An Al substitutional on Ga (Al$_{Ga}$) in tetragonal GaNiPt$_{2}$ (space group P4/mmm) (1 out of 8) was studied in r²SCAN (remark: doubtful), where its ΔE$_{sub}$ equals -1.63 eV.
A Mn substitutional on Cr (Mn$_{Cr}$) in cubic Cr$_{2}$Ta (space group Fd$\bar{3}$m) (1 out of 16) was studied in LDA (remark: doubtful: it includes the strain energy of another functional's geometry), where its ΔE$_{sub}$ equals -0.16 eV.
Within LDA, a Co substitutional on Pd (Co$_{Pd}$) in tetragonal Ba$_{4}$P$_{2}$Pd (space group I$\bar{4}$2d) (1 out of 4) (remark: doubtful: it includes the strain energy of another functional's geometry) is found to have a ΔE$_{sub}$ of 3.28 eV.
Within MACE-MPA-0 (machine-learned potential), Nb substituting for Ta in Ta2Pd9Te (space group P4/mmm) (1 in 4) is found to have a ΔE$_{sub}$ of 0.25 eV.
Within HSE, a Cu substitutional on Pt (Cu$_{Pt}$) in orthorhombic Mg$_{5}$PtY (space group Cmcm) (1 out of 6) is found to have a ΔE$_{sub}$ of 2.39 eV.
Within HSE, a Ni substitutional on Mg (Ni$_{Mg}$) in cubic Mg$_{2}$OSc$_{6}$ (space group Fm$\bar{3}$m) (1 out of 8) (remark: doubtful: it includes the strain energy of another functional's geometry) is found to have a ΔE$_{sub}$ of -0.02 eV.
A Mn substitutional on Co (Mn$_{Co}$) in tetragonal BCo$_{2}$ (space group I4/mcm) (1 out of 16) was studied in PET-OMat-S (machine-learned potential), where its ΔE$_{sub}$ equals -0.16 eV.
An As substitutional on N (As$_{N}$) in hexagonal MoN$_{2}$ (space group P$\bar{6}$m2) (1 out of 36) was studied in r²SCAN, where its ΔE$_{sub}$ equals 3.73 eV.
Within r²SCAN, a Nb substitutional on Sc (Nb$_{Sc}$) in hexagonal NiScTi (space group P$\bar{6}$2m) (1 out of 9) is found to have a ΔE$_{sub}$ of 0.95 eV.
Within AM05, a Ge substitutional on As (Ge$_{As}$) in tetragonal AsGa$_{2}$Sb (space group I$\bar{4}$2d) (1 out of 8) (remark: doubtful: it includes the strain energy of another functional's geometry) is found to have a ΔE$_{sub}$ of 0.88 eV.
Within MACE-MPA-0 (machine-learned potential), a Pt substitutional on Au (Pt$_{Au}$) (site 1 of 2) in tetragonal Au$_{3}$Pd$_{12}$Sb (space group P4/mmm) (1 out of 6) is found to have a ΔE$_{sub}$ of 0.13 eV.
Within HSE, a Zn substitutional on Ag (Zn$_{Ag}$) in orthorhombic Ag$_{2}$O$_{4}$Se (space group Fddd) (1 out of 8) (remark: doubtful: it includes the strain energy of another functional's geometry) is found to have a ΔE$_{sub}$ of -0.30 eV.
A La substitutional on Sr (La$_{Sr}$) (site 3 of 3) in tetragonal Au$_{4}$GeSr$_{5}$ (space group P4/mmm) (1 out of 20) was studied in MACE-MPA-0 (machine-learned potential), where its ΔE$_{sub}$ equals -0.36 eV.
A Cd substitutional on Au (Cd$_{Au}$) in hexagonal Au$_{3}$Co$_{2}$Ti$_{3}$ (space group P$\bar{6}$2m) (1 out of 9) was studied in GGA-PBEsol, where its ΔE$_{sub}$ equals 0.63 eV.
Within LDA, a substitutional Y impurity (Y$_{W}$) in W (1 out of 32) (remark: doubtful: it includes the strain energy of another functional's geometry) is found to have a ΔE$_{sub}$ of 1.79 eV.
Within r²SCAN, a Cd substitutional on B (Cd$_{B}$) in monoclinic BC$_{4}$CsN$_{4}$ (space group C2/c) (1 out of 4) is found to have a ΔE$_{sub}$ of 5.18 eV.
Within HSE, a Cd substitutional on Ti (Cd$_{Ti}$) (site 1 of 2) in γ-O$_{5}$Ti$_{3}$ (space group C2/c) (1 out of 12) (remark: doubtful: the cell isn't fully relaxed) is found to have a ΔE$_{sub}$ of 3.60 eV.
Within PET-MAD-S 1.6 (machine-learned potential), a P substitutional on Te (P$_{Te}$) in tetragonal Ga$_{4}$Sb$_{2}$SnTe (space group I$\bar{4}$2m) (1 out of 4) is found to have a ΔE$_{sub}$ of 0.18 eV.
Within HSE, a Nb substitutional on Se (Nb$_{Se}$) in triclinic H$_{4}$Na$_{2}$NiO$_{10}$Se$_{2}$ (space group P$\bar{1}$) (1 out of 4) (remark: doubtful: two programs disagree under PBEsol) is found to have a ΔE$_{sub}$ of -4.60 eV.
A C substitutional on N (C$_{N}$) (site 3 of 7) in orthorhombic N$_{7}$Sc$_{4}$Y$_{3}$ (space group Imm2) (1 out of 14) was studied in GGA-PBEsol, where its ΔE$_{sub}$ equals 3.92 eV.
A Hg substitutional on Ga (Hg$_{Ga}$) in tetragonal Al$_{3}$GaY$_{2}$Zn$_{4}$ (space group P$\bar{4}$m2) (1 out of 4) was studied in GGA-PBEsol, where its ΔE$_{sub}$ equals 0.32 eV.
A Li substitutional on Ag (Li$_{Ag}$) (13-fold site) in monoclinic Ag$_{2}$Al$_{4}$Cu$_{3}$Ti (space group Cm) (1 out of 6) was studied in GGA-PBEsol, where its ΔE$_{sub}$ equals -0.22 eV.
Within r²SCAN, a Ge substitutional on Si (Ge$_{Si}$) in orthorhombic Cu$_{2}$MgS$_{4}$Si (space group Pmn2$_{1}$) (1 out of 4) is found to have a ΔE$_{sub}$ of 1.00 eV.
Within r2SCAN+D3(BJ), a La substitutional on Ba (La$_{Ba}$) in tetragonal BaGeSiZn$_{2}$ (space group I4mm) (1 out of 5) is found to have a ΔE$_{sub}$ of -0.27 eV.